| Crystal | Space group | System | Functional | Remark | Result |
|---|---|---|---|---|---|
| HfO₄Si | I4₁/amd | Va_Si-Ti_Hf associate | HSE06 | Ti_Hf–v_Si(-4) may not be converged; Ti_Hf–v_Si can rearrange into a lower defect | ε(4-/3-) − E_v 2.98 eV; E_c − ε(4-/3-) 4.26 eV |
| CCuLiO₃ | P2₁/c | Zn_Cu | r²SCAN with HSE06 band edges | - | ε(0/+) − E_v 1.73 eV; E_c − ε(0/+) 1.83 eV; ε(-/0) − E_v 2.04 eV; E_c − ε(-/0) 1.53 eV |
| Ca₂O₄Pd | Pbam | La_Ca | r²SCAN with HSE06 band edges | further charges may be stable | ε(0/+) − E_v 1.71 eV; E_c − ε(0/+) 0.73 eV |
| Rb2NaAl6F21 | C2 | F vacancy, site 4c at 0.14 0.72 0.12 | DD-RSH-CAM | By its imaginary polar vibration the perfect crystal would distort at 0 K, and these numbers are for the undistorted form | ε(0/+) − E_v 10.99 eV; E_c − ε(0/+) 3.58 eV; ε(-/0) − E_v 11.93 eV; E_c − ε(-/0) 2.65 eV |
| diamond-cubic Ge | Fd3̄m | Oᵢ-Ga_Ge associate | HSE06 | at or just beyond a band edge in HSE06 | ε(-/+) − E_v -0.09 eV; E_c − ε(-/+) 0.84 eV |
| Cu₂GeHgSe₂Te₂ | C2 | Li_Hg | HSE06 | - | ε(-/0) − E_v 0.06 eV; E_c − ε(-/0) 0.36 eV |
| CdMgP₄Si₂ | I4̄ | Va_P | HSE06 | - | ε(-/0) − E_v 1.41 eV; E_c − ε(-/0) 0.70 eV |
| monoclinic LaO₄Ta | - | Va_O, Wyck. 4e, frac. coords [0.16, -0.01, 0.14] | HSE06 | further charges may be stable | ε(+/2+) − E_v 4.06 eV; E_c − ε(+/2+) 0.96 eV; ε(0/+) − E_v 4.30 eV; E_c − ε(0/+) 0.72 eV |
| wurtzite GaN | P6₃mc | Co_Ga | HSE06 | - | ε(0/+) − E_v 0.10 eV; E_c − ε(0/+) 3.09 eV; ε(-/0) − E_v 1.46 eV; E_c − ε(-/0) 1.74 eV |
| 2H-AlN | - | Sc_Al-Be_Al associate | HSE06 | - | ε(0/+) − E_v 0.05 eV; E_c − ε(0/+) 5.55 eV; ε(-/0) − E_v 1.00 eV; E_c − ε(-/0) 4.60 eV |
| fresnoite (Ba₂O₈Si₂Ti) | - | Va_O, site at 0 0 0.78, multiplicity 2, Wyckoff letter a | DD-RSH-CAM | further charges may be stable | ε(+/2+) − E_v 4.43 eV; ε(0/+) − E_v 6.62 eV |
| AgIn₃P₂Te₂ | P4̄m2 | N_Te | r²SCAN+rVV10 with HSE06 band edges | further charges may be stable | ε(-/0) − E_v 0.35 eV; E_c − ε(-/0) 0.37 eV |
| normal spinel Mg2TiO4 | Fd-3m | interstitial Mg | HSE06 | further charges may be stable | ε(+/2+) − E_v 3.47 eV; E_c − ε(+/2+) 2.83 eV; ε(0/+) − E_v 5.31 eV; E_c − ε(0/+) 0.99 eV |
| HfO2 | Pca21 | Sr on Hf's site next to Ti on Hf's site | PBE0 | - | ε(3-/2-) − E_v 4.57 eV; ε(4-/3-) − E_v 6.10 eV |
| diamond cubic Si | Fd3̄m | Zn_Si-B_Si associate | HSE06 | at or just beyond a band edge in HSE06 | ε(0/+) − E_v -0.07 eV; E_c − ε(0/+) 1.21 eV; ε(3-/2-) − E_v 1.22 eV; E_c − ε(3-/2-) -0.08 eV |
| Ag2Al2Te3S | C2 | interstitial H | r²SCAN+rVV10 with HSE06 band edges | - | ε(-/+) − E_v 0.85 eV; E_c − ε(-/+) 1.31 eV |
| ZrSiO4 | I41/amd | N on O's site next to Y on Zr's site | PBE0 | - | ε(-/0) − E_v 2.37 eV; ε(2-/-) − E_v 3.37 eV |
| Zr(PO4)F | C2/c | S on F's site | r²SCAN with HSE06 band edges | further charges may be stable | ε(2+/3+) − E_v 1.43 eV; E_c − ε(2+/3+) 4.71 eV; ε(+/2+) − E_v 1.57 eV; E_c − ε(+/2+) 4.56 eV; ε(0/+) − E_v 1.88 eV; E_c − ε(0/+) 4.25 eV |
| O₉Se₂V₂ | P2₁/c | Si_V, Wyck. 4e, frac. coords [0.04, 0.17, 0.43] | r²SCAN+rVV10 with HSE06 band edges | further charges may be stable | ε(-/+) − E_v 1.29 eV; E_c − ε(-/+) 2.01 eV |
| orthorhombic Lu₂Mo₃O₁₂ | - | Mg_Lu | r²SCAN with HSE06 band edges | - | ε(-/0) − E_v 1.49 eV; E_c − ε(-/0) 4.00 eV |
| NiAs-type BaO | - | Na_Ba | HSE06 | - | ε(-/+) − E_v 0.60 eV; E_c − ε(-/+) 3.21 eV |
| DyOF | R-3m | S on F's site | HSE06 | further charges may be stable; 4f levels left out | ε(+/3+) − E_v 1.94 eV; E_c − ε(+/3+) 4.73 eV; ε(-/+) − E_v 2.44 eV; E_c − ε(-/+) 4.22 eV |
| Bi₂Mg₄O₉ | P3̄c1 | Oᵢ | r²SCAN with HSE06 band edges | - | ε(+/2+) − E_v 0.64 eV; E_c − ε(+/2+) 2.21 eV; ε(0/+) − E_v 1.29 eV; E_c − ε(0/+) 1.56 eV |
| Al5As3S3 | Pmm2 | F on S's site, site 1b at 0 0.5 0.81 | DD-RSH-CAM | - | ε(-/+) − E_v 2.38 eV; E_c − ε(-/+) 0.29 eV |
| Li₃NbO₄ | P2/c | Oᵢ | HSE06 | - | ε(+/3+) − E_v 0.71 eV; E_c − ε(+/3+) 4.77 eV; ε(0/+) − E_v 1.17 eV; E_c − ε(0/+) 4.31 eV; ε(2-/0) − E_v 3.63 eV; E_c − ε(2-/0) 1.85 eV |
| glassy Al₂HfO₅ | - | S_Al, site-averaged | HSE06 | this method failed its lab check; a learned potential made the glass | ε(2+/3+) − E_v 3.71 eV; E_c − ε(2+/3+) 2.02 eV; ε(+/2+) − E_v 0.85 eV; E_c − ε(+/2+) 4.88 eV; ε(0/+) − E_v 3.77 eV; E_c − ε(0/+) 1.96 eV |
| BiCs₅Mo₄O₁₆ | C2/c | Sn_Bi | HSE06 | - | ε(-/+) − E_v 3.10 eV; E_c − ε(-/+) 1.77 eV |
| Hf₃N₂O₃ | Cmcm | Va_N | HSE06 | further charges may be stable | ε(2+/3+) − E_v 1.60 eV; E_c − ε(2+/3+) 2.97 eV; ε(+/2+) − E_v 2.06 eV; E_c − ε(+/2+) 2.51 eV; ε(0/+) − E_v 4.04 eV; E_c − ε(0/+) 0.54 eV |
| O₄SiTi | F4̄3m | N_O | r²SCAN with HSE06 band edges | - | ε(0/+) − E_v 1.27 eV; E_c − ε(0/+) 4.59 eV; ε(-/0) − E_v 3.04 eV; E_c − ε(-/0) 2.82 eV |
| C | Fd-3m | interstitial N | HSE06 | - | ε(0/+) − E_v 0.72 eV; E_c − ε(0/+) 4.58 eV; ε(-/0) − E_v 4.00 eV; E_c − ε(-/0) 1.30 eV |
| 1T-HfS₂ | - | Hfᵢ | HSE06 | further charges may be stable | ε(+/2+) − E_v 1.78 eV; E_c − ε(+/2+) 0.10 eV; ε(0/+) − E_v 1.86 eV; E_c − ε(0/+) 0.02 eV |
| Al₂Ca₃P₄ | C2/c | Alᵢ | r²SCAN with HSE06 band edges | - | ε(2+/3+) − E_v 1.00 eV; E_c − ε(2+/3+) 0.93 eV; ε(+/2+) − E_v 1.31 eV; E_c − ε(+/2+) 0.62 eV; ε(0/+) − E_v 1.53 eV; E_c − ε(0/+) 0.40 eV |